{"formula": "InGaZnO4", "sg": "P2/m, #10", "case": "defect pair of a N dopant on an O site and a Sn dopant on a Ga site (NO–SnGa), ordered alloy structure", "xc": "hybrid DFT (HSE06)", "remark": "the host may rearrange around N_O–Sn_Ga(+3); the host may rearrange around N_O(+2)", "binding energy (positive if they attract) (N_O(+2) + Sn_Ga(+1) → N_O–Sn_Ga(+3)) [eV]": -0.76}
{"formula": "bixbyite In2O3", "case": "defect pair of a C dopant on an O site and a Sn dopant on an In site (CO–SnIn)", "xc": "DFT (r2SCAN)", "remark": "C_O–Sn_In(+5) may not be converged; the host may rearrange around C_O(+4)", "binding energy (positive if they attract) (C_O(+4) + Sn_In(+1) → C_O–Sn_In(+5)) [eV]": -0.92}
{"formula": "β-SiC", "case": "defect pair of an Al dopant on a Si site and a N dopant on a C site (AlSi–NC)", "xc": "hybrid DFT (HSE06)", "binding energy (positive if they attract) (Al_Si(-1) + N_C(+1) → Al_Si–N_C(0)) [eV]": 1.05}
{"formula": "c-BN", "case": "defect pair of a Be dopant on a B site and a S dopant on a N site (BeB–SN)", "xc": "PBE0", "binding energy (positive if they attract) (Be_B(-1) + S_N(+1) → Be_B–S_N(0)) [eV]": 0.78}
{"formula": "HfZrO4", "sg": "Pc, #7", "case": "defect pair of H at an interstitial site and an O interstitial (H_i–O_i), ordered alloy structure", "xc": "hybrid DFT (HSE06)", "binding energy (positive if they attract) (H_i(+1) + O_i(0) → H_i–O_i(+1)) [eV]": 0.08, "binding energy (positive if they attract) (H_i(+1) + O_i(-2) → H_i–O_i(-1)) [eV]": 0.76, "binding energy (positive if they attract) (H_i(-1) + O_i(-2) → H_i–O_i(-3)) [eV]": 0.37}
{"formula": "zircon-type HfSiO4", "case": "defect pair of a B dopant on a Si site and a Ti dopant on a Hf site (BSi–TiHf)", "xc": "hybrid DFT (HSE06)", "remark": "the host may rearrange around B_Si–Ti_Hf(+2)", "binding energy (positive if they attract) (B_Si(+1) + Ti_Hf(+1) → B_Si–Ti_Hf(+2)) [eV]": 0.37}
{"formula": "MgO", "sg": "Fm-3m", "case": "Al on Mg's site next to N on O's site", "xc": "PBE0", "remark": "Al_Mg–N_O(+4) may not be converged", "binding energy (positive if they attract) (Al_Mg(+1) + N_O(+3) → Al_Mg–N_O(+4)) [eV]": -0.60}
{"formula": "beta-Ga2O3", "sg": "C2/m, #12", "case": "defect pair of a C dopant on an O site and a Ga interstitial (C_O–Ga_i)", "xc": "DFT (r2SCAN)", "remark": "C_O–Ga_i(+6) may not be converged", "binding energy (positive if they attract) (C_O(+3) + Ga_i(+3) → C_O–Ga_i(+6)) [eV]": -1.58}
{"formula": "cuprite (Cu2O)", "case": "defect pair of a Mg dopant on a Cu site and a Mg dopant on a Cu site (MgCu–MgCu)", "xc": "DFT (r2SCAN)", "remark": "the host may rearrange around Mg_Cu–Mg_Cu(0)", "binding energy (positive if they attract) (Mg_Cu(0) + Mg_Cu(0) → Mg_Cu–Mg_Cu(0)) [eV]": 1.57}
{"formula": "molybdenite (MoS2)", "sg": "P6_3/mmc, #194", "case": "defect pair of a F dopant on a S site and a Mo-site vacancy (FS–VMo)", "xc": "DFT (r2SCAN)", "binding energy (positive if they attract) (F_S(+1) + v_Mo(-1) → F_S–v_Mo(0)) [eV]": 1.89, "binding energy (positive if they attract) (F_S(0) + v_Mo(-1) → F_S–v_Mo(-1)) [eV]": 2.26, "binding energy (positive if they attract) (F_S(0) + v_Mo(-2) → F_S–v_Mo(-2)) [eV]": 2.10}
{"formula": "Si", "case": "defect pair of Te on a lattice site and Te on a lattice site (TeSi–TeSi)", "xc": "hybrid DFT (HSE06)", "binding energy (positive if they attract) (Te_Si(+1) + Te_Si(+1) → Te_Si–Te_Si(+2)) [eV]": 1.06, "binding energy (positive if they attract) (Te_Si(0) + Te_Si(+1) → Te_Si–Te_Si(+1)) [eV]": 1.24, "binding energy (positive if they attract) (Te_Si(0) + Te_Si(0) → Te_Si–Te_Si(0)) [eV]": 1.19}
{"formula": "monoclinic HfO2", "sg": "P2_1/c, #14", "case": "defect pair of a Ca dopant on a Hf site and a La dopant on a Hf site (CaHf–LaHf)", "xc": "hybrid DFT (HSE06)", "binding energy (positive if they attract) (Fermi level at mid-gap) [eV]": -0.30, "binding energy (positive if they attract) (Fermi level at the conduction band's bottom) [eV]": -0.30}
{"formula": "zinc-blende CdTe", "sg": "F-43m", "case": "As on Te's site next to P on Te's site", "xc": "DFT (r2SCAN)", "binding energy (positive if they attract) (As_Te(-1) + P_Te(-1) → As_Te–P_Te(-2)) [eV]": -0.31}
{"formula": "sapphire (Al2O3)", "case": "defect pair of a Cl dopant on an O site and a Ga dopant on an Al site (ClO–GaAl)", "xc": "hybrid DFT (HSE06)", "binding energy (positive if they attract) (Fermi level at the valence band's top) [eV]": 0.02, "binding energy (positive if they attract) (Fermi level at mid-gap) [eV]": 0.15, "binding energy (positive if they attract) (between neutral defects) [eV]": 1.45}
{"formula": "Si2N2O", "sg": "Cmc21", "case": "N on O's site next to a vacancy of O", "xc": "PBE0", "binding energy (positive if they attract) (N_O(0) + v_O(+2) → N_O–v_O(+2)) [eV]": 0.06, "binding energy (positive if they attract) (N_O(0) + v_O(+1) → N_O–v_O(+1)) [eV]": 0.90, "binding energy (positive if they attract) (N_O(0) + v_O(0) → N_O–v_O(0)) [eV]": 0.01, "binding energy (positive if they attract) (N_O(-1) + v_O(0) → N_O–v_O(-1)) [eV]": 0.03, "binding energy (positive if they attract) (N_O(-1) + v_O(-1) → N_O–v_O(-2)) [eV]": -0.46}
{"formula": "AlN", "case": "defect pair of a B dopant on an Al site and a Li dopant on an Al site (BAl–LiAl)", "xc": "PBE0", "remark": "the host may rearrange around B_Al–Li_Al(+2)", "binding energy (positive if they attract) (B_Al(+1) + Li_Al(+1) → B_Al–Li_Al(+2)) [eV]": 0.51}
{"formula": "GaN", "case": "defect pair of a Mg dopant on a Ga site and a Sn dopant on a Ga site (MgGa–SnGa)", "xc": "hybrid DFT (HSE06)", "binding energy (positive if they attract) (Mg_Ga(-1) + Sn_Ga(+1) → Mg_Ga–Sn_Ga(0)) [eV]": 0.48}
{"formula": "InP", "case": "defect pair of H at an interstitial site and H at an interstitial site (H_i–H_i)", "xc": "hybrid DFT (HSE06)", "binding energy (positive if they attract) (H_i(+1) + H_i(+1) → H_i–H_i(+2)) [eV]": -0.29, "binding energy (positive if they attract) (H_i(-1) + H_i(+1) → H_i–H_i(0)) [eV]": 1.97}
{"formula": "ZnTe", "case": "defect pair of a N dopant on a Te site and H at an interstitial site (N_Te–H_i)", "xc": "hybrid DFT (HSE06)", "remark": "the host may rearrange around N_Te–H_i(-2)", "binding energy (positive if they attract) (N_Te(-1) + H_i(-1) → N_Te–H_i(-2)) [eV]": 0.54}
{"formula": "α-quartz GeO2", "sg": "P3_121, #152", "case": "defect pair of a Hf dopant on a Ge site and a Ge-site vacancy (HfGe–VGe)", "xc": "hybrid DFT (HSE06)", "remark": "v_Ge can rearrange into a lower defect", "binding energy (positive if they attract) (Fermi level at mid-gap) [eV]": 2.01, "binding energy (positive if they attract) (between neutral defects) [eV]": 2.01}
{"formula": "GaAs", "case": "defect pair of an O dopant on an As site and a Sn dopant on a Ga site (OAs–SnGa)", "xc": "DFT (r2SCAN)", "remark": "the host may rearrange around O_As(-1)", "binding energy (positive if they attract) (O_As(-1) + Sn_Ga(+1) → O_As–Sn_Ga(0)) [eV]": 1.16}
{"formula": "Ge", "case": "defect pair of Si on a lattice site and Si on a lattice site (SiGe–SiGe)", "xc": "DFT (r2SCAN)", "binding energy (positive if they attract) (Si_Ge(0) + Si_Ge(0) → Si_Ge–Si_Ge(0)) [eV]": 0.00}
{"formula": "monoclinic ZrO2", "sg": "P21/c", "case": "Nb on Zr's site next to a vacancy of Zr", "xc": "hybrid DFT (HSE06)", "remark": "the host may rearrange around Nb_Zr–v_Zr(+1); the host may rearrange around v_Zr(0); v_Zr can rearrange into a lower defect", "binding energy (positive if they attract) (Fermi level at the host's own trapped hole's level) [eV]": 0.21}
{"formula": "cassiterite (SnO2)", "case": "defect pair of a Zn dopant on a Sn site and a Zn dopant on a Sn site (ZnSn–ZnSn)", "xc": "DFT (r2SCAN)", "binding energy (positive if they attract) (Zn_Sn(-2) + Zn_Sn(-1) → Zn_Sn–Zn_Sn(-3)) [eV]": -0.25}